Simulation summary

At the HSE06 level, B4AsP3 (Cm) shows an average distance between As and its 4 nearest neighbours of 2.031 angstrom and an average distance between P and its 4 nearest neighbours of 1.971 angstrom.